| compound | space group | system | method | remark | result |
|---|---|---|---|---|---|
| Eu<sub>2</sub>SeBr<sub>2</sub> | P-3m1 | - | r²SCAN+rVV10 | - | main component V<sub>zz</sub> of the EFG tensor at Eu 2.32 ×10²¹ V/m²; quadrupole asymmetry parameter for europium 0.00; modulus of the europium nuclear quadrupole coupling e²Qq/h 50.7 MHz; frequency of the uppermost Eu NQR line 15.2 MHz; main component V<sub>zz</sub> of the EFG tensor at Se -1.31 ×10²¹ V/m²; quadrupole asymmetry parameter for selenium 0.00 |
| C<sub>30</sub>H<sub>20</sub>Cd<sub>3</sub>N<sub>14</sub>S<sub>12</sub> | P-1 | - | r²SCAN+rVV10 | - | E<sub>form</sub> 0.04 eV/atom |
| barium nickel oxide (Ba<sub>6</sub>Ni<sub>5</sub>O<sub>15</sub>) | R32 | temperature: 300 | Boltzmann equation in the hybrid HSE06 | - | mean ratio of phonon linewidth to phonon frequency at room temperature from the Boltzmann equation with HSE06 force constants 5.47 %; proportion of lattice thermal conductivity due to interband phonon tunnelling at room temperature (Boltzmann transport, HSE06) 23.10 % |
| zirconium lead carbide (Zr<sub>2</sub>PbC) | P6<sub>3</sub>/mmc | (10-10) surface, Pb (out of Zr<sub>2</sub>Pb) termination above 2 Zr (out of Zr<sub>2</sub>Pb) and 2 C | r2SCAN meta-GGA | - | out-of-plane displacement of outer lead atoms (positive away from the slab centre) 0.06 Å |
| K<sub>4</sub>Al<sub>2</sub>Nb<sub>11</sub>O<sub>20</sub>F | I4/mmm | - | r2SCAN meta-GGA | - | rigidity modulus 88.0 GPa; modulus of elasticity in tension 222 GPa; Poisson's ratio (μ) 0.26; theoretical density 5.32 g/cm^3; B 154 GPa; Ranganathan–Ostoja-Starzewski anisotropy index 0.12 |
| strontium rhodium phosphide (SrRh<sub>4</sub>P<sub>2</sub>) | P4<sub>2</sub>/mnm | - | r2SCAN meta-GGA | - | nearest-neighbour Rh–P distance 2.41 Å; nearest-neighbour Sr–P distance 2.93 Å |
| Hf-Nb-Mn-Fe compound HfNbMn<sub>3</sub>Fe | P6<sub>3</sub>mc | double counting: fixed, bands: r2scan, kelvin: 600 | r²SCAN+DMFT at 600 K with a fixed double counting | - | spectral weight on magnetic ions normalised to the total at the poorer edge of the DMFT energy gap, assigned 0 if there is no gap or a broad band sets it 0.00 % |
| Ca<sub>2</sub>PN<sub>3</sub> | Cmce | electrons | r²SCAN + spin-orbit coupling | - | thermoelectric power (TEP) at 900 K with doping of 1e+18 per cubic centimetre -679 μV/K; thermoelectric power (TEP) at 900 K with doping of 1e+19 per cubic centimetre -482 μV/K; thermoelectric power (TEP) at 900 K with doping of 1e+20 per cubic centimetre -294 μV/K; thermoelectric power (TEP) at 900 K with doping of 1e+21 per cubic centimetre -139 μV/K |
| hafnium tin selenide (HfSnSe<sub>4</sub>) | C2/m | at 300 K | r²SCAN+rVV10 | - | frequency at 50% cumulative lattice thermal conductivity 27 cm^-1; frequency at 90% cumulative lattice thermal conductivity 83 cm^-1 |
| Ba6AgAu3 | P21/m | - | r2SCAN meta-GGA | - | ħω_p 1.71 eV; RMS Fermi velocity 2.75 ×10⁵ m/s; resistivity–mean free path product (ρλ) 49.8 ×10⁻¹⁶ Ω m²; lowest Drude plasma frequency 1.43 eV; ω<sub>p</sub>,max 1.96 eV; resistivity × MFP along the best axis 40.6 ×10⁻¹⁶ Ω m² |
| gallium nitride (GaN) | - | nitrogen–gallium divacancy | HSE06 hybrid DFT | a lower state of v_Ga–v_N(+2) may be missing | (+3/+2) charge transition level above the VBM 0.10 eV; (+3/+2) charge transition level below the CBM 3.09 eV; (+2/+1) charge transition level above the VBM 0.78 eV; (+2/+1) charge transition level below the CBM 2.41 eV |
| YBi2TaO7 | Imma | - | r2SCAN meta-GGA | - | conduction-band effective mass along a 0.44 m_0; c-axis electron effective mass 1.1 m_0; electron effective mass along b 2.1 m_0 |
| FeRuP4 | P2/m | - | HSE06 + spin-orbit coupling | - | relaxation-time-normalized electrical conductivity of the undoped crystal along its most conductive axis at 600 K 0.00019 ×10¹⁸ per Ω m s; relaxation-time-normalized electrical conductivity of the undoped crystal along its most conductive axis at 900 K 0.014 ×10¹⁸ per Ω m s; second-highest principal conductivity over scattering time at 600 K without doping 0.00017 ×10¹⁸ per Ω m s; second-highest principal conductivity over scattering time at 900 K without doping 0.012 ×10¹⁸ per Ω m s; smallest principal value of intrinsic σ/τ at 600 K 0.00017 ×10¹⁸ per Ω m s; smallest principal value of intrinsic σ/τ at 900 K 0.011 ×10¹⁸ per Ω m s |
| titanium vanadium carbide (TiVC) | Cmmm | - | DFT (PBEsol) | - | E<sub>form</sub> -0.63 eV/atom |
| CuSbTe<sub>2</sub> | Pna2<sub>1</sub> | - | r²SCAN+rVV10 | - | V/N 29.8 Å3/atom |
| C<sub>4</sub>H<sub>5</sub>NO<sub>4</sub>S | P-1 | +2% biaxial strain in the (100) plane, other dimensions held | r²SCAN+D3(BJ) | - | average nearest-neighbour interatomic distance 1.205 Å; shortest H–neighbor distance in the first coordination shell 1.048 Å; maximum distance from H to its first-shell neighbors 1.093 Å |
| Mg-Ni-Ga compound Mg<sub>2</sub>Ni<sub>2</sub>Ga | C2/c | - | r2SCAN meta-GGA | - | CIE 1976 lightness 80; redness (a*) 1; CIELAB b* 4; colour coordinate C* (CIELAB) 4 |
| Nd2As4O9 | P-1 | - | r2SCAN meta-GGA | - | 24 component of the elastic stiffness tensor in Voigt notation -7.8 GPa; 25 component of the elastic stiffness tensor in Voigt notation 2.5 GPa; 26 component of the elastic stiffness tensor in Voigt notation -1.7 GPa; 34 component of the elastic stiffness tensor in Voigt notation -7.9 GPa; 35 component of the elastic stiffness tensor in Voigt notation 10.0 GPa; 36 component of the elastic stiffness tensor in Voigt notation -1.7 GPa |
| magnesium cobalt arsenide (Mg<sub>2</sub>Co<sub>3</sub>As) | R-3m | - | MS-PBEl | - | net spin moment 0.37 μB/atom |
| gallium aluminum phosphide (GaAl<sub>2</sub>P<sub>3</sub>) | Pm | sulfur-for-phosphorus substitution (site 4 of 6), 1 in 12 | r2SCAN meta-GGA | - | a 6.693 Å; length of lattice vector b 3.881 Å; unit cell dimension c 9.436 Å; average bond length at the dopant site (4 nearest neighbors) 2.454 Å; lattice volume change on a per-atom basis -0.196 % |
| Zr-Ni compound Zr<sub>3</sub>Ni<sub>4</sub> | R-3 | - | r2SCAN meta-GGA | - | 4d-projected electron count per Zr site in the occupied bands 3.2; zirconium 4d band centre (filled states only, Fermi level at zero) -2.53 eV; 3d-projected electron count per Ni site in the occupied bands 8.8; nickel 3d band centre (filled states only, Fermi level at zero) -2.23 eV |
| Ra<sub>2</sub>ZnSO<sub>6</sub> | Fm-3m | - | HSE06 hybrid DFT | - | V/N 12.6 Å3/atom |
| ordered PtSe<sub>0.25</sub>S<sub>0.75</sub> | P-4m2 | electrons | r²SCAN + spin-orbit coupling | The undoped crystal's own electrons and holes change the coefficient by 10 μV/K or more up to 10¹⁸ per cm³ at 600 K and up to 10¹⁹ at 900 K, and the second set's often at heavier doping and lower temperature too. Those values hang on the gap, and on giving electrons and holes the same relaxation time. r2SCAN usually makes a gap too narrow. HSE06 gives these bands a gap of 1.44 eV | thermoelectric power (TEP) at 900 K with doping of 1e+18 per cubic centimetre -18 μV/K; thermoelectric power (TEP) at 900 K with doping of 1e+19 per cubic centimetre -233 μV/K; thermoelectric power (TEP) at 900 K with doping of 1e+20 per cubic centimetre -283 μV/K; thermoelectric power (TEP) at 900 K with doping of 1e+21 per cubic centimetre -128 μV/K |
| ordered MgTe<sub>0.2</sub>Se<sub>0.8</sub> | I-4m2 | - | r2SCAN meta-GGA | - | Kurtz–Perry effective second-harmonic generation coefficient d<sub>KP</sub> 3.73 pm/V; max. d<sub>SHG</sub> (all polarizations parallel) 5.10 pm/V; Miller's ratio 0.093 pm/V |
| cesium lanthanum cadmium chloride (CsLaCd<sub>2</sub>Cl<sub>8</sub>) | P-1 | - | r²SCAN+rVV10 | - | V/N 30.5 Å3/atom |
| Ag<sub>3</sub>Fe(CN)<sub>6</sub> | P-31m | - | r2SCAN meta-GGA | - | mean net atomic charge of Ag from Bader analysis 0.65 e; mean net atomic charge of Fe from Bader analysis 1.23 e; mean net atomic charge of C from Bader analysis 0.90 e; mean net atomic charge of N from Bader analysis -1.43 e |
| C14H18N2O5 | P-1 | - | r²SCAN+rVV10 | - | density of states effective mass for electrons 4.0 m_0; effective density of states in the conduction band at room temperature 2e+20 per cm³; energy separation to the next conduction band 0.08 eV; m<sub>h</sub> 27 m_0; hole DOS mass m<sub>dh</sub> 14 m_0; valence-band effective DOS at room temperature 1.4e+21 per cm³ |
| Y<sub>4</sub>InN<sub>2</sub>S | P-6m2 | - | r2SCAN meta-GGA | - | spectral reflectance R(λ) at 450 nm 37 %; spectral reflectance R(λ) at 550 nm 37 %; spectral reflectance R(λ) at 633 nm 38 %; spectral reflectance R(λ) at 650 nm 39 % |
| Ga<sub>2</sub>SeS<sub>2</sub> | I4<sub>1</sub>md | - | HSE06 hybrid DFT | - | calculated direct gap E<sub>g</sub>^dir 3.51 eV; calculated E<sub>g</sub> (with SOC) 3.46 eV |
| GaAs(111)B covered by KLuS<sub>2</sub>(0001), fit 2 | - | - | r²SCAN+rVV10 with HSE06 band edges | - | valence band step from GaAs to KLuS<sub>2</sub> -1.87 eV; conduction band step from GaAs to KLuS<sub>2</sub> 0.102 eV |
| Cd4BeSe5 | I-4 | - | r²SCAN+rVV10 | - | largest principal value of the r2SCAN BTE lattice thermal conductivity tensor at room temperature 4.14 W/(m·K) |
| titanium indium nitride (Ti<sub>2</sub>InN) | R3m | carbon-for-nitrogen substitution, 1 in 7 | PBEsol+DMFT | - | largest screened d-shell local moment in the paramagnetic phase 0.129 Bohr magnetons; max. d-shell μ<sub>inst</sub> 1.569 Bohr magnetons |